Formula & Symmetry & Functional & Remark & Result \\
\hline
H8SnSr2 & C2/m & DFT (PBEsol) & - & cell volume (22 atoms) 313.4 Å³ \\
TiNbSi2 & Immm & SevenNet-l3i5 (machine-learned potential) & - & cell volume V (8 atoms) 123.6 Å³; volume per atom 15.45 Å³ \\
I6NaRb2U & P21/c & r²SCAN+U & - & unit cell volume 903.0 Å³; number of atoms in the cell 20 \\
Al3CoNi2 & P4/mmm & PET-OMat-S (machine-learned potential) & - & volume of the unit cell 71.38 Å³; number of atoms in the cell 6 \\
alpha-GeTe & R3m & optB88-vdW & - & volume of the unit cell (hexagonal axes, 6 atoms) 170.8 Å³; volume per atom 28.47 Å³ \\
TiRh2Sn & Immm & SG4 & - & conventional cell volume 122.2 Å³; number of atoms in the cell 8; volume per atom 15.28 Å³ \\
Ge2N2O & Cmc21 & MACE-MPA-0+D3(BJ) (machine-learned potential) & - & volume of the unit cell 275.5 Å³; number of atoms in the cell 20 \\
AsPd6Sn & P4/mmm & r2SCAN meta-GGA & - & cell volume V (8 atoms) 124.7 Å³ \\
TiSn2S4Se2 & P-3m1 & PBE+D3(BJ) & - & unit cell volume (9 atoms) 199.5 Å³; volume per atom 22.16 Å³ \\
Al6P5As & P3m1 & PBEsol+D3 & - & unit cell volume 247.7 Å³; number of formula units Z 1 \\
GaO & Immm & GFN1-xTB (tight binding) & doubtful: it relaxed to a cell whose proportions differ from the given one's by over 8% & unit cell volume (8 atoms) 116.4 Å³; volume per atom 14.55 Å³ \\
HfS8Zr3 & P-42m & DFT (PBE) & - & conventional cell volume (12 atoms) 247.8 Å³; volume per atom 20.65 Å³ \\
CInV2 & P63/mmc & PET-OMat-S (machine-learned potential) & - & unit cell volume (Z = 2) 107.9 Å³ \\
Ge3Si2Sn & C2221 & GFN1-xTB (tight binding) & - & conventional cell volume 585.9 Å³; number of atoms in the cell 24; volume per atom 24.41 Å³ \\
CNTaTi & P3m1 & DFT (PBE) & - & unit cell volume (4 atoms) 43.33 Å³ \\
AsCuSiTi & P4/nmm & optB86b-vdW & - & unit cell volume (Z = 2) 116.2 Å³ \\
AlGa2InO6 & R3 & MACE-MPA-0+D3(BJ) (machine-learned potential) & - & unit-cell volume (hexagonal axes) 306.4 Å³; number of formula units Z 3 \\
C2HfS2Ti3 & P3m1 & r2SCAN meta-GGA & - & volume of the conventional unit cell 104.7 Å³; number of formula units Z 1 \\
β′-AgZn & Pm-3m & CHGNet 0.3.0 (machine-learned potential) & - & cell volume (Z = 1) 32.29 Å³ \\
Co2Fe3NiSn6 & Cmmm & MACE-MPA-0 (machine-learned potential) & - & unit cell volume 419.8 Å³; number of formula units Z 2; volume per atom 17.49 Å³ \\
CdO2Sn & I-42d & HSE06 hybrid DFT & - & cell volume (16 atoms) 284.4 Å³ \\
orthorhombic BaO3Ti & - & MACE-MPA-0 (machine-learned potential) & - & cell volume 134.9 Å³; number of formula units Z 2 \\
Au3RbSi & R3m & DFT (PBEsol) & - & cell volume V (hexagonal axes, Z = 3) 340.3 Å³ \\
CoV & Pm-3m & HSEsol & - & unit cell volume 23.70 Å³; number of formula units Z 1 \\
WTeMo2O12 & I4mm & PET-OMAD-S (machine-learned potential) & - & volume of the conventional unit cell 447.6 Å³; number of atoms in the cell 32; volume per atom 13.99 Å³ \\
NbPdTi2 & P4/mmm & r²SCAN+rVV10 & - & unit-cell volume 64.92 Å³; number of formula units Z 1 \\
Li3Zn & Fm-3m & SCAN & - & cell volume 259.9 Å³; number of formula units Z 4 \\
Hf3Ir12Ti & P4/mmm & r2SCAN meta-GGA & - & unit cell volume 241.0 Å³; number of formula units Z 1; volume per atom 15.06 Å³ \\
CaCoCr4O8 & F-43m & r2SCAN meta-GGA & not the ground state & cell volume V 622.3 Å³; number of atoms in the cell 56; volume per atom 11.11 Å³ \\
O8P2SrV & C2/m & r2SCAN meta-GGA & - & unit cell volume (24 atoms) 303.9 Å³ \\
BGaIn2N4 & P3m1 & PET-OMat-S (machine-learned potential) & - & unit-cell volume (Z = 1) 99.66 Å³ \\
Al4Bi2Ti7 & P21/m & r2SCAN meta-GGA & - & cell volume 493.0 Å³; number of atoms in the cell 26; volume per atom 18.96 Å³ \\